r²SCAN predicts that BaPd5Ge3 in Cmcm, No. 63 has a Vzz at the Ba nucleus of 5.59 ×10²¹ V/m², an EFG asymmetry parameter η at the Ba site of 0.39, an abs(CQ) for Ba of 31.9 MHz and a highest Ba NQR frequency of 16.4 MHz.